First-principles data

With r2SCAN+D3(BJ), we obtain for a 2D form of Y2GeCl2 (P-3m1, #164) (layer count 2) an E_vac − E_VBM of 4.41 eV.
With r2SCAN with spin-orbit coupling, self-consistent, we obtain for 1T-VSe2 (P-3m1) a K (self-consistent r2SCAN+SOC) of -0.90 MJ/m³ and a magnetocrystalline anisotropy energy per magnetic site in r2SCAN with self-consistent spin-orbit coupling of -0.346 meV.
Calculations on amorphous hafnium zirconium oxide (Hf0.95Zr0.05O2) with r2SCAN+rVV10 (remark: a learned potential made the glass) yield a phonon heat capacity Cv(500 K) in the harmonic approximation of 0.324 J/g·K and a phonon heat capacity Cv(600 K) in the harmonic approximation of 0.335 J/g·K.
With r²SCAN, we obtain for CaIr6Ga12 (R-3m, #166) an interband ε2 at 3 eV of 13 and an interband ε2 at 5 eV of 12.